r2SCAN gives orthorhombic LuScMg4Rh4 (Cmmm) a conventional cell volume (Z = 2) of 342.6 Å³ and a volume per atom of 17.13 Å³. r2SCAN predicts that Ti2Ge3As (Amm2) has a cell volume V of 197.4 Å³, a number of formula units Z of 2 and a volume per atom of 16.45 Å³.